Ru4Ti3Sc in Pmmm, no. 47, 99Ru Mössbauer spectrum by r2SCAN meta-GGA => mean isomer shift δ with respect to metallic ruthenium 0.00 mm/s
V2Ru3Ir in P2/m, 99Ru Mössbauer spectrum by r2SCAN meta-GGA => mean isomer shift δ with respect to metallic ruthenium 0.01 mm/s
ZrTi3Ru4 in Pmmm, 99Ru Mössbauer spectrum by r2SCAN meta-GGA => mean isomer shift δ with respect to metallic ruthenium 0.00 mm/s